Computed values

| Compound | Symmetry | Theory | Isochoric molar heat capacity at 50 K [J/(mol K)] | Isochoric molar heat capacity at 100 K [J/(mol K)] | Isochoric molar heat capacity at 200 K [J/(mol K)] | Isochoric molar heat capacity at 298 K [J/(mol K)] | Isochoric molar heat capacity at 600 K [J/(mol K)] | Isochoric molar heat capacity at 1000 K [J/(mol K)] |
|---|---|---|---|---|---|---|---|---|
| orthorhombic Ni₃S₈Ta₂ | Pbam, No. 55 | r2SCAN | 48 | 133 | 242 | 282 | 313 | 320 |
| FePd2O6 | P-31m | r2SCAN+rVV10 | 18.0 | 52.2 | 121.5 | 163.8 | 206.1 | 217.8 |
| orthorhombic CsS₄SiTm | P2₁2₁2₁, No. 19 | r2SCAN+rVV10 | 51.8 | 95.9 | 137.2 | 154.0 | 168.7 | 172.2 |
| rhombohedral Al₃B₄LaO₁₂ | R32, No. 155 | r2SCAN | 22 | 84 | 210 | 294 | 414 | 464 |
| tetragonal Ag₂MgS₄Si | I4̄2m, No. 121 | r2SCAN | 57.6 | 103.2 | 156.0 | 176.0 | 192.8 | 196.8 |
| Cs2NaMnF6 | C2/m | r2SCAN+U | 71 | 137 | 200 | 223 | 242 | 247 |
| CaRh2O4 | Pnma | r2SCAN | 11.2 | 44.1 | 100.1 | 130.9 | 161.7 | 169.4 |
| tetragonal ordered Ga₀.₅Al₀.₅Sb | I4̄2d, No. 122 | r2SCAN+rVV10 | 16.6 | 30.6 | 42.8 | 46.4 | 49.0 | 49.6 |
| spinel nickel cobalt sulphide (NiCo2S4) | - | r2SCAN | 16.8 | 65.8 | 128.8 | 151.2 | 168.0 | 172.2 |
| orthorhombic FeIr₂ | Cmcm, No. 63 | r2SCAN | 21.3 | 49.8 | 66.9 | 71.1 | 73.8 | 74.4 |
| tetragonal Cs₂NiO₂ | I4/mmm, No. 139 | r2SCAN+U+rVV10 | 57.0 | 86.0 | 103.0 | 110.5 | 120.0 | 123.0 |
| CuPtS4 | C2/c | r2SCAN+rVV10 | 35.4 | 72.6 | 115.2 | 131.4 | 144.6 | 147.6 |